DFT results

* MnNi2Al3 (P4/mmm, tetragonal): r2SCAN meta-GGA logarithmic derivative of the magnetic moment with respect to volume 1.61, incompressibility K 130 GPa
* ordered PbSi0.5Ge1.5 (Cm, monoclinic): r2SCAN+SOC formation energy 0.20 eV atom⁻¹
* TeF6 (R-3): HSE06 hybrid DFT calculated energy gap 7.20 eV
* Sc4RhZn2Ga (R-3m, rhombohedral): r2SCAN meta-GGA second-order elastic constant C11 168 GPa, second-order elastic constant C12 69.0 GPa, second-order elastic constant C13 51.7 GPa, second-order elastic constant C33 192 GPa, second-order elastic constant C44 45.8 GPa, second-order elastic constant C14 -18.2 GPa